Calculated properties

| Crystal | Symmetry | Method | Remark | Piezoelectric strain coefficient (d14) [pC/N] | Piezoelectric strain coefficient (d15) [pC/N] | Piezoelectric strain coefficient (d31) [pC/N] | Piezoelectric strain coefficient (d36) [pC/N] |
|---|---|---|---|---|---|---|---|
| V₄Co₅As₅ | I4̄ | DFT-r2SCAN | signs depend on the cell's orientation | 7.9 | -5.7 | -2.5 | 7.8 |